DFT results

rhombohedral Li2Ti3S6 [R-3, #148]
functional: r2SCAN+rVV10
density: 3.12 g/cc
E_coh per atom: 4.95 eV per atom
electronic DOS g(EF): 0.457 per eV per atom